Simulation summary

Crystal & Method & Remark & Result \\
\hline
Fm-3m PtIn2(110) on Fm-3m TaN(100) & r2SCAN+rVV10 & - & work of separation 1.60 J m-2; shortest interatomic distance across the interface 2.56 angstrom; contact potential difference Φ(PtIn$_{2}$) − Φ(TaN) 1.43 eV \\
ThRh$_{3}$(100)/cubic ZnS(110) & r2SCAN+rVV10 & this method failed a lab check: work of separation & work of separation 2.49 J m-2 \\
P-1 In4Sn3O12(001) on I4/mcm CsN3(110) & r2SCAN+rVV10 & - & work of separation 0.88 J m-2; shortest interatomic distance across the interface 2.22 angstrom; interfacial dipole energy 3.44 eV \\
BAs(110)/cubic La$_{2}$O$_{3}$(110) & r2SCAN+rVV10 & - & work of separation 0.83 J m-2; shortest interatomic distance across the interface 1.37 angstrom; interfacial dipole energy 1.90 eV \\
AlSb(100)/SrTiO$_{3}$(100) & r2SCAN+rVV10 & - & work of separation 1.29 J m-2; shortest interatomic distance across the interface 1.83 angstrom; interfacial dipole energy 1.11 eV \\
Bi(0001) on a B-terminated MoB$_{2}$(0001) substrate & r2SCAN+rVV10 & - & work of separation 0.96 J m-2; work of adhesion (limited to the metal's work of cohesion) 0.62 J m-2; equilibrium wetting angle θ$_{eq}$ 0 degrees; interface spacing 2.55 angstrom \\
P-6m2 TaN(10-10) on P63/m Nb3Se4(10-10) & r2SCAN+rVV10 & - & work of separation 1.41 J m-2; shortest interatomic distance across the interface 2.05 angstrom; contact potential difference Φ(TaN) − Φ(Nb$_{3}$Se$_{4}$) 1.92 eV \\
Ga(010) on a TaB(101) substrate & r2SCAN+rVV10 & - & work of separation 2.93 J m-2; work of adhesion (limited to the metal's work of cohesion) 2.64 J m-2; equilibrium wetting angle θ$_{eq}$ 0 degrees; interface spacing 1.46 angstrom \\